Simulation summary

At the r2SCAN+rVV10 level, Cu2CdGeTe4(001) (I-42m) grown on MgO(100) (Fm-3m), lattice match 2 shows a work of interfacial separation of 0.543 J m⁻², a smallest cross-interface atomic separation of 2.05 Å and a dipole-induced potential shift at the interface of 1.25 eV. According to HSE, C at the O position complexed with S at the O position in monoclinic HfO2 (remark: C_O–S_O(+4) may not be converged; a level of C_O–S_O may be missing) has a μ_spin(q = +4) of 0 μB. According to r²SCAN, the manganese iron rhodium arsenide Mn3Fe2RhAs3 in Amm2 has a 11 component of the elastic stiffness tensor in Voigt notation of 187 GPa, a 12 component of the elastic stiffness tensor in Voigt notation of 98.9 GPa, a 13 component of the elastic stiffness tensor in Voigt notation of 98.6 GPa, a 22 component of the elastic stiffness tensor in Voigt notation of 211 GPa, a 23 component of the elastic stiffness tensor in Voigt notation of 102 GPa and a 33 component of the elastic stiffness tensor in Voigt notation of 228 GPa. At the r²SCAN level, the lanthanum cobalt nitride La8Co2N in C2/m shows a Curie temperature (Tc) of 102 K, a MFA critical temperature Tc of 128 K, a Weiss temperature of 61 K and a magnon bandwidth W of 421 meV. At the r2SCAN+rVV10 level, the potassium neptunium chloride KNpCl6 in R-3 shows a ΔEf of -2.00 eV/atom. At the r2SCAN+rVV10 with HSE06 band edges level, TlF(001) (Pbcm)/CuGaSe2(101) (I-42d) shows a valence band offset Ev(TlF) − Ev(CuGaSe2) of -1.69 eV and a conduction band offset Ec(TlF) − Ec(CuGaSe2) of 0.441 eV. At the DD-RSH-CAM with spin-orbit coupling level, Al2GeSe in I-42d shows a calculated band gap of 1.87 eV. According to r²SCAN, intermetallic Ca2Mg12Al7 in P-3 has a mean atoms-in-molecules (AIM) charge on Ca of 1.24 e, a mean atoms-in-molecules (AIM) charge on Mg of 1.36 e and a mean atoms-in-molecules (AIM) charge on Al of -2.69 e.